Computed values

crystal & space group & system & functional & remark & result & measured \\
\hline
orthorhombic SrB2O4 & Pbcn & - & r2SCAN & - & calculated lowest direct bandgap 5.74 eV & - \\
monoclinic KAsS3 & P2_1 & - & r2SCAN+rVV10 & - & calculated lowest direct bandgap 2.06 eV & - \\
trigonal BaCd2Sb2 & P-3m1 & - & r2SCAN+rVV10 & - & calculated lowest direct bandgap 0.30 eV; calculated E_gap with SO coupling 0.00 eV & - \\
trigonal Tm2O2(CN2) & P-3m1 & - & r2SCAN & 4f levels left out & calculated lowest direct bandgap 4.44 eV & - \\
rhombohedral K2Na2HgSb2 & R-3m & - & HSE06 & - & calculated lowest direct bandgap 1.40 eV; calculated E_gap with SO coupling 1.22 eV; calculated direct band gap with SOC 1.22 eV & - \\
triclinic Lu(ClO4)3·3H2O & P-1 & - & HSE06 & - & calculated lowest direct bandgap 7.92 eV; calculated E_gap with SO coupling 7.89 eV & - \\
orthorhombic BeB2C2 & Pmmn & - & HSE06 & - & calculated lowest direct bandgap 1.65 eV & - \\
monoclinic K2Tb2ZrSe6 & C2/m & - & HSE06 & 4f levels left out & calculated lowest direct bandgap 2.67 eV & - \\
orthorhombic GaV2S4 & Imm2 & - & HSE06 & - & calculated lowest direct bandgap 0.86 eV & - \\
trigonal Li2SrPbSb2 & P-3m1 & - & r2SCAN+rVV10 & - & calculated lowest direct bandgap 1.05 eV; calculated E_gap with SO coupling 0.18 eV & - \\
Li3AlH6 & R-3 & - & HSE06 & - & calculated lowest direct bandgap 4.91 eV; theoretical density 1.04 g/cm^3; energy above the convex hull of competing phases -14 meV atom⁻¹ & density = 1.02 g/cm³ \\
monoclinic Rb2AcPuTe4 & P2/m & - & r2SCAN+rVV10 & - & calculated lowest direct bandgap 1.01 eV & - \\
tetragonal Ba3Hf5O13 & I-4m2 & - & HSE06 & - & calculated lowest direct bandgap 5.34 eV & - \\
orthorhombic Al2O3 & Pbcn & - & r2SCAN & - & calculated lowest direct bandgap 6.56 eV & Al2O3 (hR10, R-3c): band gap = 8.7 eV (ceramic, >99% purity) \\
orthorhombic LiPbScO4 & Imma & - & HSE06 & - & calculated lowest direct bandgap 2.58 eV; calculated E_gap with SO coupling 2.59 eV; calculated direct band gap with SOC 2.59 eV & - \\
monoclinic Na3BS3 & C2/c & - & HSE06 & - & calculated lowest direct bandgap 3.77 eV & - \\
Te2SeO7 & Pmn21 & - & HSE06+D3 & - & calculated lowest direct bandgap 4.74 eV; calculated E_gap with SO coupling 4.54 eV; theoretical density 4.94 g/cm^3; energy above the convex hull of competing phases 26 meV atom⁻¹ & density = 4.82 g/cm³ (directly measured density, not X-ray) \\
monoclinic MnTe & P2_1/m & - & r2SCAN+rVV10 & - & calculated lowest direct bandgap 0.83 eV; calculated E_gap with SO coupling 0.68 eV & MnTe (NiAs type, P63/mmc): smallest direct gap = 1.3 eV (approximate), band gap = 1.3 eV (bulk crystal) \\
InZrTaN4 & Pnma & - & r2SCAN & - & calculated lowest direct bandgap 0.89 eV & - \\
Bi2CdF12 & P-1 & - & HSE06 & - & calculated lowest direct bandgap 4.53 eV; calculated E_gap with SO coupling 4.52 eV; calculated direct band gap with SOC 4.55 eV & - \\
orthorhombic KAg11V4O16 & Pbca & r2SCAN-optimized structure & HSE06 & - & calculated lowest direct bandgap 2.08 eV & - \\
triclinic Fe2Ti3Sb(PO4)6 & P1 & - & r2SCAN+U & - & calculated lowest direct bandgap 1.00 eV; calculated E_gap with SO coupling 0.99 eV & - \\
orthorhombic C10H4F2O2S & Pnma & - & r2SCAN+rVV10 & - & calculated lowest direct bandgap 3.77 eV & - \\
orthorhombic ZnSnN2 & Pna2_1 & - & HSE06 & - & calculated lowest direct bandgap 1.34 eV; calculated E_gap with SO coupling 1.34 eV & - \\
orthorhombic ordered FrI0.25Br0.75 & Cmmm & - & HSE06 & - & calculated lowest direct bandgap 4.66 eV; calculated E_gap with SO coupling 4.33 eV; calculated direct band gap with SOC 4.33 eV & - \\
monoclinic C12H21F2NO3S & P2_1 & - & HSE06 & - & calculated lowest direct bandgap 5.67 eV; calculated E_gap with SO coupling 5.67 eV & - \\
monoclinic SnW2O8 & P2/c & - & HSE06 & - & calculated lowest direct bandgap 4.36 eV; calculated E_gap with SO coupling 4.29 eV; calculated direct band gap with SOC 4.36 eV & - \\
Na2LaBiS4 & P2/m & - & r2SCAN+rVV10 & - & calculated lowest direct bandgap 2.51 eV; calculated E_gap with SO coupling 1.78 eV & - \\
triclinic SrRuF6 & P-1 & - & HSE06 & - & calculated lowest direct bandgap 2.54 eV & - \\
hexagonal KSrBO3 & P6_3/mmc & - & HSE06 & - & calculated lowest direct bandgap 4.54 eV; calculated E_gap with SO coupling 4.54 eV & - \\
orthorhombic Ca3Sb2 & Pnma & - & HSE06 & - & calculated lowest direct bandgap 1.43 eV; calculated E_gap with SO coupling 1.09 eV; calculated direct band gap with SOC 1.40 eV & - \\
HfVF6 & Fm-3m & - & HSE06 & - & calculated lowest direct bandgap 4.09 eV & - \\